Computed values

According to r2SCAN+rVV10, InPbCl3 (space group Pnma, #62) has a total spin moment of 0.00 μB per formula unit.